Q: What does LDA give for Mo₂RuNi (P4/mmm, No. 123)?
A: The ΔEf is 0.0 eV per atom.

Task: estimate the HSE result for AgInS2 (R-3m).
Answer: calculated bandgap energy 0.9 eV
In experiments on AgInS2 (chalcopyrite, I-42d), the band gap is 1.9 eV (direct, at unspecified low temperature, electroreflectance).

Task: estimate the r²SCAN result for K₂SrV₄O₁₂ (P4/nbm, No. 125).
Answer: EFG tensor eigenvalue Vzz for K 1.33 ×10²¹ V/m², η of the EFG at K 0.18, magnitude of the K quadrupole coupling constant 1.95 MHz, highest zero-field quadrupole resonance frequency of the K nuclei 0.978 MHz, EFG tensor eigenvalue Vzz for Sr 1.07 ×10²¹ V/m² and η of the EFG at Sr 0.00

Q: What does r2SCAN+rVV10 give for Sr₃Pm₂UP₆ (C2/m, No. 12)?
A: The average QTAIM charge of Sr is 1.43 e, the average QTAIM charge of Pm is 1.74 e, the average QTAIM charge of U is 1.85 e and the average QTAIM charge of P is -1.60 e.

Q: What does HSE06 + SOC give for YAgSn (P6₃mc, No. 186)?
A: The undoped Seebeck coefficient α at 300 K (scattering rate ∝ DOS) is 9 μV/K, the undoped Seebeck coefficient α at 600 K (scattering rate ∝ DOS) is 24 μV/K and the undoped Seebeck coefficient α at 900 K (scattering rate ∝ DOS) is 29 μV/K.

Task: estimate the r²SCAN result for CaLaNi₆Pd₂B₂ (P6/mmm, No. 191).
Answer: DOS(EF) 0.34 per eV per atom

Task: estimate the PBEsol + SOC result for LaPt₂Zn₂ (I4/mmm, No. 139).
Answer: plasma energy ħω_p along a 4.9 eV and ωp (E ∥ c) 4.5 eV

Task: estimate the r²SCAN result for TiAl3 (Pm-3m) (at 12 GPa).
Answer: lowest q = 0 optical phonon frequency ν_opt (minus sign if imaginary) 308.3 cm^-1

Q: What does LDA give for RbO₂Cl (C2/c, No. 15) (remark: doubtful: it includes the strain energy of another functional's geometry)?
A: The ΔEf is -0.9 eV per atom.

Task: estimate the r2SCAN+rVV10 result for melt-quenched amorphous germanium-selenium (31 at.% Ge and 69 at.% Se) (remark: a learned potential made the glass).
Answer: density 4.14 g/cm³

Q: What does r²SCAN give for CoNi₃P₂ (Ibam, No. 72)?
A: The ε2^inter(3 eV) is 12 and the ε2^inter(5 eV) is 6.6.

Task: estimate the r²SCAN result for Na4BeAlSi4O12Cl (I-4).
Answer: maximum phonon frequency 1157 cm^-1, average phonon frequency ⟨ω⟩ 465 cm^-1, TD derived from the average phonon frequency 892 K, largest frequency gap in the phonon band structure 138 cm^-1, zero-point energy (ZPE) 86.4 meV atom⁻¹ and specific heat at constant volume at 298 K 0.824 J/(g K)

Task: estimate the r2SCAN + SOC result for Li₅AlS₄ (Pmmn, No. 59).
Answer: r2SCAN band gap with spin-orbit coupling 4.18 eV

Q: What does PBE0 give for the B_Be-Hᵢ complex in bromellite (beryllium oxide) (remark: B_Be–H_i(-4) may not be converged)?
A: The (2−/4−) charge transition level above the VBM is 8.92 eV.

Q: What does r²SCAN give for Ho₃ONSe₂ (C2/m, No. 12)?
A: The dNN(Ho–N) is 2.15 Å, the dNN(Ho–O) is 2.25 Å and the dNN(Ho–Se) is 2.81 Å.

Q: What does r2SCAN+U give for HfMoO4 (C2/m) (at 300 K)?
A: The single-grain lattice thermal conductivity κl (a axis, 100 nm grain) is 9.3 W m⁻¹ K⁻¹, the lattice thermal conductivity along the b axis within a single 100 nm grain is 12 W m⁻¹ K⁻¹ and the single-grain lattice thermal conductivity κl (c axis, 100 nm grain) is 21 W m⁻¹ K⁻¹.

Task: estimate the r²SCAN result for B2 NiAl (Pm-3m).
Answer: a-axis length 2.863 Å, density 6.060 g/cm³, avg. NN distance rNN 2.480 Å and average distance from Al to its 8 nearest neighbors 2.480 Å
Measurements on it find a = 2.887 Å (298 K) and a density of 5.86 g/cm³.

Task: estimate the HSE result for Bi₃Mn₂SbSeS₇ (Cm, No. 8).
Answer: calculated bandgap energy 1.7 eV

Task: estimate the r2SCAN+rVV10 result for LaAuS2 (C2/m).
Answer: 46 component of the elastic stiffness tensor in Voigt notation -2.8 GPa

Q: What does r²SCAN give for a neutral Ni vacancy in Ni5Ge3 (C2/c) (site 8f at 0.17 0.41 0.59, Ni-rich)?
A: The E_form is 0.3 eV.

Task: estimate the r²SCAN result for CaAuZnGa2 (Imm2).
Answer: number of 4p electrons per gallium atom in filled states 2.8 and normalized first moment of the occupied Ga 4p projected density of states about EF -3.08 eV

Q: What does r2SCAN+DMFT at 600 K with a fixed double counting, paramagnetic give for ScZr₈Co₉Ni₃Sn₉ (P31m, No. 157) (double counting: fixed, bands: r2scan, kelvin: 600)?
A: The calculated paramagnetic-phase band gap from dynamical mean-field theory is 0.0 eV.

Q: What does r²SCAN give for PdTi₂O₆ (P2₁/c, No. 14) (spin-restricted)?
A: The V/N is 10 Å^3/atom.

Q: What does r²SCAN give for Hf_Zr[0] (site 3 of 3) in Hf₃Zr₃CN₅ (Pmm2, No. 25) (supercell size: 24 atoms, reference: pure elements)?
A: The E_form is 0.1 eV.